Crystal	Space group	Method	Result
wurtzite CdTe	P63mc	SevenNet-l3i5 (machine-learned potential)	unit cell volume 145.6 Å³; number of atoms in the cell 4
Be3C2Ge	P63/mmc	PET-OMat-S (machine-learned potential)	cell volume V (12 atoms) 108.2 Å³; volume per atom 9.019 Å³
Sc2MgN	Cmcm	r2SCAN meta-GGA	unit cell volume (16 atoms) 277.6 Å³
Zr3La2Si4	P21/c	r2SCAN meta-GGA	cell volume V (Z = 2) 391.7 Å³; volume per atom 21.76 Å³
Au8Pt	I4/mmm	r2SCAN meta-GGA	volume of the conventional unit cell 310.1 Å³; number of atoms in the cell 18
Sm2FeIr3	R-3m	r2SCAN meta-GGA	volume of the conventional unit cell (hexagonal axes, Z = 3) 323.5 Å³; volume per atom 17.97 Å³
MgKBO3	P213	HSE06 hybrid DFT	cell volume V (Z = 4) 319.4 Å³
Ca3AsBrCl2	P4/mmm	HSE06 hybrid DFT	unit cell volume (Z = 1) 198.0 Å³
PdZrSe4	P2/m	vdW-DF	cell volume (6 atoms) 159.7 Å³
WC-type RuB	-	MS-PBEl	unit cell volume 20.05 Å³; number of atoms in the cell 2; volume per atom 10.03 Å³
GaSc15Mg8O32	R-3m	r2SCAN0	volume of the conventional unit cell (hexagonal axes, Z = 3) 1964 Å³; volume per atom 11.69 Å³
Fe2CsO4	I-4	r2SCAN meta-GGA	unit cell volume 266.7 Å³; number of atoms in the cell 14; volume per atom 19.05 Å³
GaRh2Y6	Immm	r2SCAN meta-GGA	unit cell volume 916.6 Å³; number of formula units Z 4; volume per atom 25.46 Å³
VHfMg2	P4/nmm	r2SCAN meta-GGA	unit cell volume 964.8 Å³; number of formula units Z 12
WZ AlAs	-	GFN1-xTB (tight binding)	unit-cell volume (4 atoms) 86.74 Å³; volume per atom 21.69 Å³
AlNi4Ca4	C2/m	r2SCAN meta-GGA	cell volume 367.3 Å³; number of formula units Z 2; volume per atom 20.41 Å³